Computed values

| crystal | symmetry | system | theory | remark | result | expt. |
|---|---|---|---|---|---|---|
| Ca6ZrO8 | Fm-3m, #225 | - | r2SCAN, quasi-harmonic to first order, at constant pressure, with the electrons' part, if any | - | heat capacity at constant pressure at room temperature (r2SCAN) 314 J/(mol K) | - |
| Ca2GaBiAs | P2_1/m, #11 | - | r2SCAN+rVV10 | - | E_hull 117 meV per atom; cohesive energy 3.46 eV/atom; electronic DOS g(EF) 0.41 per eV per atom; bare electronic specific heat coefficient γ 4.85 mJ/(mol K²); crystal density 5.09 g/cm^3; ΔHf (incl. SOC) -0.834 eV/atom | - |
| FePS | P21/c | - | r2SCAN | - | Cv(50 K) 2.4 J/(mol K); Cv(100 K) 17.4 J/(mol K); Cv(200 K) 46.8 J/(mol K); Cv(298 K) 59.7 J/(mol K); Cv(600 K) 70.5 J/(mol K); Cv(1000 K) 73.2 J/(mol K) | - |
| Cr8ZnAl3 | P4/mmm, #123 | - | r2SCAN | - | E_hull 39 meV per atom; cohesive energy 3.45 eV/atom; electronic DOS g(EF) 0.13 per eV per atom; bare electronic specific heat coefficient γ 3.6 mJ/(mol K²); crystal density 5.79 g/cm^3 | - |
| VWS3Se | R3m, #160 | in the NbWS3Se lattice | PBEsol+DMFT | - | electronic heat capacity coefficient 14.790 mJ/(mol K²) | - |
| Nb3Fe8Sn | P3m1 | - | r2SCAN | - | E_hull 53 meV per atom; cohesive energy 5.01 eV/atom; electronic DOS g(EF) 0.84 per eV per atom; bare electronic specific heat coefficient γ 23.8 mJ/(mol K²); crystal density 8.44 g/cm^3; ΔHf (incl. SOC) -0.023 eV/atom | - |
| a-Zr0.43Ta0.37Hf0.13Si0.07Ox | - | - | r2SCAN+rVV10 | a learned potential made the glass | vibrational contribution to the entropy at room temperature 2.33 k_B per atom; phonon zero-point energy 71.8 meV per atom | - |
| Sc2VRu5B2 | P4/mbm, #127 | - | r2SCAN | - | E_hull 0.0 meV per atom; cohesive energy 6.28 eV/atom; electronic DOS g(EF) 0.64 per eV per atom; bare electronic specific heat coefficient γ 15.0 mJ/(mol K²); crystal density 8.54 g/cm^3 | - |
| Co6GeSi | P4/mmm | - | r2SCAN | - | E_hull 15 meV per atom; cohesive energy 4.74 eV/atom; electronic DOS g(EF) 0.46 per eV per atom; bare electronic specific heat coefficient γ 8.64 mJ/(mol K²); crystal density 8.58 g/cm^3 | - |
| Ta3AlB8 | P6/mmm, #191 | - | r2SCAN | - | lowest Γ-point phonon frequency excluding acoustic modes (imaginary reported as negative) 78.89 1/cm; average linear CTE at room temperature 7.469 ppm/°C; thermodynamic Grüneisen parameter γth at room temperature 1.970; constant-pressure heat capacity (Cp) at room temperature 198.0 J/(mol K); third-law entropy at 298.15 K 189.2 J/(mol K) | - |
| tin sesquiselenide (Sn2Se3) | R-3c, #167 | - | r2SCAN+rVV10 | - | E_hull 130 meV per atom; cohesive energy 3.33 eV/atom; electronic DOS g(EF) 0.56 per eV per atom; bare electronic specific heat coefficient γ 6.55 mJ/(mol K²); crystal density 5.76 g/cm^3; ΔHf (incl. SOC) -0.321 eV/atom | - |
| BaAg2S2 | I4/mmm, #139 | - | PBEsol | - | third-law entropy at 298.15 K 213.80 J/(mol K) | - |
| CaNi9Si3 | C2/m, #12 | - | r2SCAN | - | E_hull 73 meV per atom; cohesive energy 4.83 eV/atom; electronic DOS g(EF) 0.53 per eV per atom; bare electronic specific heat coefficient γ 16.4 mJ/(mol K²); crystal density 7.08 g/cm^3 | - |
| Sc4RuCu2 | R-3m, #166 | - | r2SCAN | - | E_hull 79 meV per atom; cohesive energy 4.61 eV/atom; electronic DOS g(EF) 0.71 per eV per atom; bare electronic specific heat coefficient γ 11.76 mJ/(mol K²); crystal density 5.18 g/cm^3 | - |
| barium orthotellurate (Ba3TeO6) | P2_1/c, #14 | - | r2SCAN, harmonic | - | ω_upper/ω_lower of the lowest phonon gap (r2SCAN, 1 if none) 1.07; DFT-r2SCAN zero point energy 53.1 meV per atom; entropy of lattice vibrations at 298 K at the r2SCAN level 269 J/(mol K) | - |
| Heusler Cu2MnIn | - | - | r2SCAN | - | E_hull 25 meV per atom; cohesive energy 3.41 eV/atom; electronic DOS g(EF) 0.34 per eV per atom; bare electronic specific heat coefficient γ 3.16 mJ/(mol K²); crystal density 8.39 g/cm^3 | density = 8.24 g/cm³ (Heusler) |
| LiVPtZn | F-43m, #216 | - | PBEsol+DMFT | - | electronic heat capacity coefficient 0.364 mJ/(mol K²) | - |
| LaGaAl | P6/mmm | - | r2SCAN, harmonic | - | ω_upper/ω_lower of the lowest phonon gap (r2SCAN, 1 if none) 1; DFT-r2SCAN zero point energy 29.0 meV per atom; entropy of lattice vibrations at 298 K at the r2SCAN level 110.7 J/(mol K) | - |
| CuNi4AlP | P4/mmm, #123 | in the PdNi4AlP lattice | PBEsol+DMFT | - | electronic heat capacity coefficient 8.267 mJ/(mol K²) | - |
| Ba4Bi3ScO12 | Im-3m, #229 | - | r2SCAN | - | E_hull 47 meV per atom; cohesive energy 4.94 eV/atom; electronic DOS g(EF) 0.20 per eV per atom; bare electronic specific heat coefficient γ 9.2 mJ/(mol K²); crystal density 7.45 g/cm^3; ΔHf (incl. SOC) -2.217 eV/atom | - |
| MgHfPt2Al2 | P-3m1, #164 | - | r2SCAN | - | E_hull 80 meV per atom; cohesive energy 5.37 eV/atom; electronic DOS g(EF) 0.41 per eV per atom; bare electronic specific heat coefficient γ 5.76 mJ/(mol K²); crystal density 10.84 g/cm^3; ΔHf (incl. SOC) -0.931 eV/atom | - |
| Zr4Pt2O | Fd-3m | - | r2SCAN | - | E_hull 12 meV per atom; cohesive energy 6.82 eV/atom; electronic DOS g(EF) 0.81 per eV per atom; bare electronic specific heat coefficient γ 13.44 mJ/(mol K²); crystal density 10.41 g/cm^3; ΔHf (incl. SOC) -1.539 eV/atom | - |
| Fe4AlSi3 | P4/mmm, #123 | - | r2SCAN | - | E_hull 1 meV per atom; cohesive energy 4.83 eV/atom; electronic DOS g(EF) 0.26 per eV per atom; bare electronic specific heat coefficient γ 4.96 mJ/(mol K²); crystal density 6.69 g/cm^3 | - |
| La2FePtSi4 | Amm2, #38 | - | r2SCAN | - | E_hull 88 meV per atom; cohesive energy 5.42 eV/atom; electronic DOS g(EF) 0.62 per eV per atom; bare electronic specific heat coefficient γ 11.60 mJ/(mol K²); crystal density 6.97 g/cm^3; ΔHf (incl. SOC) -0.805 eV/atom | - |